Simulation summary

| compound | symmetry | system | functional | Sommerfeld parameter γ [mJ/(mol K²)] | experiment |
|---|---|---|---|---|---|
| Nb2MoSi | P42/mmc | - | PBEsol+DMFT | 5.356 | - |
| monoclinic VTe2 | - | 2D slab, N = 2 layers | PBEsol+DMFT | 12.120 | - |
| FeRu2Sc3 | P4/mmm, no. 123 | - | PBEsol+DMFT | 44.106 | - |
| Ni5AlAs | P4/mmm | - | PBEsol+DMFT | 3.206 | - |
| Cr2GdGe2 | I4/mmm, no. 139 | in the NpCr2Ge2 lattice | PBEsol+DMFT | 76.45 | - |
| GaCo3Sc2Zr2 | P4mm, no. 99 | (2,2) superlattice | PBEsol+DMFT | 29.136 | - |
| C8H5NiS5 | P21, no. 4 | at a pressure of 1.5 GPa | PBEsol+DMFT | 15.83 | - |
| AlCoNiTi | F-43m, no. 216 | - | PBEsol+DMFT | 13.604 | - |
| Sn3Ni2 | P-3m1, no. 164 | - | PBEsol+DMFT | 6.615 | - |
| MoW2Si | Ama2, no. 40 | - | PBEsol+DMFT | 4.360 | - |
| Ga2Ni2RuCuMo2 | C222, no. 21 | - | PBEsol+DMFT | 19.792 | - |
| V2HfN | P4/nmm, no. 129 | - | PBEsol+DMFT | 12.468 | - |
| Mo2WGe6 | Fmmm, no. 69 | - | PBEsol+DMFT | 4.293 | - |
| MoVN | P4/nmm, no. 129 | - | PBEsol+DMFT | 5.214 | - |
| (11-20) Pt2RhRu3 surface | P3m1, no. 156 | slab thickness = 4.1 Å | PBEsol+DMFT | 32.268 | - |
| Fe5CoNi2 | I4/mmm | -1% biaxial strain in the (001) plane | PBEsol+DMFT | 154.64 | - |
| Y2Ti2Rh3 | R-3m | on the lattice of Y2Hf2Rh3 | PBEsol+DMFT | 12.796 | - |
| Al4Cu2Fe | R-3m, no. 166 | - | PBEsol+DMFT | 7.007 | - |
| ThCr2Si2-type Co2LaP2 | I4/mmm, no. 139 | at a pressure of 4 GPa | PBEsol+DMFT | 25.980 | Co2LaP2 (I4/mmm) at ambient pressure: Sommerfeld coefficient = 19 mJ/(mol K²) (single crystal, C/T vs T^2 plot) |
| Ni2Co2Fe3Mn | Amm2, no. 38 | at a pressure of 15 GPa | PBEsol+DMFT | 101.52 | - |
| PtCo4Pd | P2/m | on the lattice of MnCo4Pd | PBEsol+DMFT | 112.38 | - |
| Zr6Fe7 | R-3m | - | PBEsol+DMFT | 106.83 | - |
| Fe2CdSi | P4/mmm | - | PBEsol+DMFT | 41.48 | - |
| AlCr2B | P63/mmc, no. 194 | - | PBEsol+DMFT | 14.216 | - |
| AlNiSc2 | Pmm2, no. 25 | - | PBEsol+DMFT | 5.008 | - |
| Sn4Au2Pd | R-3m, no. 166 | - | PBEsol+DMFT | 6.566 | - |
| Mn3Mo | Immm | -2.4% biaxial strain in the (001) plane | PBEsol+DMFT | 54.68 | - |
| Pd4NiPt5 | P4/mmm, no. 123 | - | PBEsol+DMFT | 39.73 | - |
| NbAlCo4 | F-43m | - | PBEsol+DMFT | 25.386 | - |
| Pd2C | I4/mcm | - | PBEsol+DMFT | 2.862 | - |
| LuCu6Se8 | Fm-3m | - | PBEsol+DMFT | 8.07 | - |
| AlCoRuHf | F-43m, no. 216 | in the HfRuIrAl lattice | PBEsol+DMFT | 0.804 | - |